{"formula": "Zr4C2SbP", "sg": "P-6m2", "xc": "DFT (r2SCAN)", "ε_2 at 3 eV excluding the intraband (Drude) term": 11, "ε_2 at 5 eV excluding the intraband (Drude) term": 9.7}
{"formula": "MgNiIrAl", "sg": "F-43m", "xc": "DFT (r2SCAN)", "ε_2 at 3 eV excluding the intraband (Drude) term": 9.2, "ε_2 at 5 eV excluding the intraband (Drude) term": 6.9}